Compound, Space group, System, Functional, Remark, Surface energy [J m⁻²]
thallium barium indium oxide TlBa4In3O10, Pma2, (310) surface plane, r²SCAN, may be polar, 1.0